First-principles data

* trigonal SnHfS2Te2 in P-3m1, No. 164, biaxially strained by -2% in the (0001) plane: HSE06+D3(BJ) theoretical band gap 0.00 eV
* CaY2SnO6 in R3, +3% biaxial strain in the (10-10) plane: r²SCAN lowest optical phonon at the zone centre (negative if imaginary) 140.7 cm⁻¹
* orthorhombic Au2O3 in Fdd2, No. 43, Fe_Au defect: r2SCAN with HSE06 band edges unpaired electrons (charge +1) 4, unpaired electrons (charge 0) 5
* cubic Mn4Be3Ge3O12S in P-43n, No. 218: r2SCAN+U shifted to the HSE06 gap onset of direct absorption at 10 per μm 5.78 eV, direct absorption at 589 nm 0.00 per μm, efficiency of an ideal solar cell 0.5 μm thick by direct absorption 0.0 %
* monoclinic NpUCs2S4 in P2/m, No. 10: HSE theoretical least direct gap 0.53 eV
* Hg3S2Se in Cc: PET-MAD-S 1.6 (machine-learned potential) volume 27.3 Å³ per atom
* rhombohedral Zn4CdSeTe4 in R3m, No. 160: HSE volume 29.0 Å³ per atom
* trigonal MnBiTlBr6 in P-31c, No. 163: HSE sizes of the largest moments within atomic spheres (Mn) 4.57 μB
* monoclinic SnCaBa2Te4 in P2/m, No. 10: r2SCAN and r2SCAN+rVV10 static dielectric constant 23.1
* triclinic V2SrO4Se2 in P-1, No. 2: r²SCAN (remark: the magnetic order is undecided) largest atomic moment 1.13 μB, magnetisation 0.10 T, size of the spin polarisation at Fermi level 46 %, lead of parallel spins over the best other order 0.0 meV per magnetic atom
* In3GaAl2Sb6 in Pmm2: PET-OMAD-S (machine-learned potential) bulk modulus 45 GPa
* rhombohedral AcAl3B4O12 in R32, No. 155: HSE theoretical band gap 7.23 eV
* rhombohedral ZrLi2TeO6 in R3, No. 146: r²SCAN powder d 1.69 pm/V, largest d with pump and harmonic polarised alike 3.01 pm/V, Miller ratio 0.065 pm/V
* tetragonal SnAg2CaS4 in I-42m, No. 121: r2SCAN with spin–orbit coupling undoped Seebeck coefficient with scattering by density of states (900 K) -764 μV/K
* amorphous Ge0.18Sb0.24S0.58: r²SCAN (remark: a learned potential made the glass) static dielectric constant 13.525
* tetragonal Ga4Ir3NiSr2 in P-4m2, No. 115: r²SCAN shear modulus 36.2 GPa, Young's modulus 98.4 GPa, Poisson ratio 0.36, density 9.68 g/cm³, hydrostatic bulk modulus 115 GPa, universal anisotropy index 0.33